Computed values

Task: estimate the r2SCAN+rVV10 result for RbK2PaS4 (space group P2/m).
Answer: m*_DOS (electrons) 15 m₀, conduction-band effective DOS at 300 K 1.5e+21 cm^-3, energy difference between the first and second conduction bands 0.01 eV, mh 1.3 m₀, hole density-of-states effective mass 1.3 m₀ and hole effective density of states (Nv) at 300 K 3.5e+19 cm^-3

Q: What does r2SCAN+rVV10 give for CsNa3Sr4Cl12 (space group Im-3)?
A: The m*_DOS (electrons) is 0.43 m₀, the conduction-band effective DOS at 300 K is 7.1e+18 cm^-3, the energy difference between the first and second conduction bands is 1.13 eV, the mh is 8.0 m₀, the hole density-of-states effective mass is 12 m₀ and the hole effective density of states (Nv) at 300 K is 1.1e+21 cm^-3.

Task: estimate the r2SCAN result for AlMo4S8 (space group R3m).
Answer: m*_DOS (electrons) 3.9 m₀, conduction-band effective DOS at 300 K 2e+20 cm^-3, CB1–CB2 separation within the CBM spin channel 1.21 eV, energy distance to the bottom of the conduction band of opposite spin 1.05 eV, mh 4.7 m₀ and hole density-of-states effective mass 5.1 m₀

Q: What does r2SCAN give for KTlOs2O8 (space group C2/m)?
A: The m*_DOS (electrons) is 11 m₀, the conduction-band effective DOS at 300 K is 9.6e+20 cm^-3, the CB1–CB2 separation within the CBM spin channel is 0.25 eV, the mh is 21 m₀, the hole density-of-states effective mass is 19 m₀ and the hole effective density of states (Nv) at 300 K is 2e+21 cm^-3.

Task: estimate the r2SCAN+rVV10 result for PuBr3Cl (space group Imma).
Answer: m*_DOS (electrons) 5.1 m₀, conduction-band effective DOS at 300 K 2.9e+20 cm^-3, CB1–CB2 separation within the CBM spin channel 0.03 eV, mh 5.7 m₀, hole density-of-states effective mass 5.3 m₀ and hole effective density of states (Nv) at 300 K 3e+20 cm^-3

Q: What does r2SCAN+U give for MgCoSnF6 (space group P312)?
A: The m*_DOS (electrons) is 38 m₀, the conduction-band effective DOS at 300 K is 5.9e+21 cm^-3, the CB1–CB2 separation within the CBM spin channel is 0.62 eV, the mh is 1.9 m₀, the hole density-of-states effective mass is 2.8 m₀ and the hole effective density of states (Nv) at 300 K is 1.2e+20 cm^-3.

Q: What does r2SCAN give for calcium hafnium oxide (CaHfO3) (space group P4mm)?
A: The m*_DOS (electrons) is 1.0 m₀, the conduction-band effective DOS at 300 K is 2.6e+19 cm^-3, the energy difference between the first and second conduction bands is 0.01 eV, the mh is 1.7 m₀, the hole density-of-states effective mass is 5.0 m₀ and the hole effective density of states (Nv) at 300 K is 2.8e+20 cm^-3.

Task: estimate the r2SCAN result for Fr2RbEuF6 (space group Fm-3m).
Answer: m*_DOS (electrons) 19 m₀, conduction-band effective DOS at 300 K 2.1e+21 cm^-3, CB1–CB2 separation within the CBM spin channel 3.63 eV, energy distance to the bottom of the conduction band of opposite spin 3.71 eV, hole density-of-states effective mass 34 m₀ and hole effective density of states (Nv) at 300 K 4.9e+21 cm^-3

Task: estimate the r2SCAN+U result for Fe11O12 (space group P-1).
Answer: m*_DOS (electrons) 24 m₀, conduction-band effective DOS at 300 K 2.9e+21 cm^-3, CB1–CB2 separation within the CBM spin channel 0.00 eV, hole density-of-states effective mass 23 m₀, hole effective density of states (Nv) at 300 K 2.7e+21 cm^-3 and valence-band separation Ev1 − Ev2 within the VBM spin channel 0.00 eV

Task: estimate the r2SCAN+rVV10 result for CsNaTcBr6 (space group P-31c).
Answer: m*_DOS (electrons) 12 m₀, conduction-band effective DOS at 300 K 9.8e+20 cm^-3, CB1–CB2 separation within the CBM spin channel 0.00 eV, mh 11 m₀, hole density-of-states effective mass 6.9 m₀ and hole effective density of states (Nv) at 300 K 4.5e+20 cm^-3

Q: What does r2SCAN+rVV10 give for NbOCl3 (space group P-421m)?
A: The m*_DOS (electrons) is 17 m₀, the conduction-band effective DOS at 300 K is 1.8e+21 cm^-3, the energy difference between the first and second conduction bands is 0.00 eV, the mh is 7.4 m₀, the hole density-of-states effective mass is 17 m₀ and the hole effective density of states (Nv) at 300 K is 1.8e+21 cm^-3.

Task: estimate the r2SCAN result for Bi2MgTiO6 (space group P1).
Answer: m*_DOS (electrons) 0.39 m₀, conduction-band effective DOS at 300 K 6e+18 cm^-3, energy difference between the first and second conduction bands 0.59 eV, mh 1.6 m₀, hole density-of-states effective mass 2.0 m₀ and hole effective density of states (Nv) at 300 K 7.2e+19 cm^-3

Task: estimate the r2SCAN+rVV10 result for K2NaIn3Cl6 (space group C2/m).
Answer: m*_DOS (electrons) 1.4 m₀, conduction-band effective DOS at 300 K 4e+19 cm^-3, energy difference between the first and second conduction bands 0.12 eV, mh 3.6 m₀, hole density-of-states effective mass 3.3 m₀ and hole effective density of states (Nv) at 300 K 1.5e+20 cm^-3

Task: estimate the r2SCAN+rVV10 result for NaBiMgBr6 (space group P-31c).
Answer: m*_DOS (electrons) 1.6 m₀, conduction-band effective DOS at 300 K 4.9e+19 cm^-3, energy difference between the first and second conduction bands 0.00 eV, mh 2.8 m₀, hole density-of-states effective mass 8.7 m₀ and hole effective density of states (Nv) at 300 K 6.5e+20 cm^-3

Task: estimate the r2SCAN+rVV10 result for C19H16O3 (space group P-1).
Answer: m*_DOS (electrons) 6.5 m₀, conduction-band effective DOS at 300 K 4.2e+20 cm^-3, energy difference between the first and second conduction bands 0.34 eV, mh 3.3 m₀, hole density-of-states effective mass 4.3 m₀ and hole effective density of states (Nv) at 300 K 2.2e+20 cm^-3